Computed values

Q: What does r2SCAN meta-GGA give for intermetallic La3ZnSn2 (Pnma)?
A: The magnitude of the spin contribution to the lanthanum magnetic moment in the presence of SOC is 0.12 Bohr magnetons and the total spin moment M_spin with spin–orbit coupling (SOC) is 1.04 μB per formula unit.

Task: estimate the r2SCAN+rVV10 result for KLi2NpI6 (R3).
Answer: magnitude of the spin contribution to the neptunium magnetic moment in the presence of SOC 3.73 Bohr magnetons and total spin moment M_spin with spin–orbit coupling (SOC) 3.88 μB per formula unit

Task: estimate the r2SCAN meta-GGA result for CmIn (P4/mmm).
Answer: magnitude of the Cm spin magnetic moment with spin-orbit coupling 7.06 Bohr magnetons

Q: What does r2SCAN meta-GGA give for the protactinium plutonium oxide PaPuO4 (I41/amd)?
A: The magnitude of the spin contribution to the protactinium magnetic moment in the presence of SOC is 0.17 Bohr magnetons, the magnitude of the spin contribution to the plutonium magnetic moment in the presence of SOC is 4.10 Bohr magnetons and the total spin moment M_spin with spin–orbit coupling (SOC) is 4.80 μB per formula unit.

Q: What does r2SCAN+rVV10 give for the potassium uranium sulfide K7US6 (R3)?
A: The magnitude of the spin contribution to the uranium magnetic moment in the presence of SOC is 1.12 Bohr magnetons.

Q: What does r2SCAN meta-GGA give for the scandium cobalt antimonide ScCoSb (P-62m)?
A: The magnitude of the spin contribution to the cobalt magnetic moment in the presence of SOC is 1.31 Bohr magnetons.

Task: estimate the r2SCAN+U+rVV10 result for the silver manganese gold bromide Ag2MnAuBr6 (R3).
Answer: magnitude of the spin contribution to the manganese magnetic moment in the presence of SOC 4.49 Bohr magnetons and total spin moment M_spin with spin–orbit coupling (SOC) 4.36 μB per formula unit

Q: What does r2SCAN meta-GGA give for the scandium zirconium manganese telluride Sc3Zr3MnTe2 (P-62m)?
A: The magnitude of the spin contribution to the manganese magnetic moment in the presence of SOC is 2.90 Bohr magnetons and the total spin moment M_spin with spin–orbit coupling (SOC) is 3.08 μB per formula unit.